Calculated properties

| crystal | symmetry | functional | unit cell volume [Å³] | number of formula units Z |
|---|---|---|---|---|
| SnGeSeTe | Pm, #6 | rev-vdW-DF2 | 222.7 | 2 |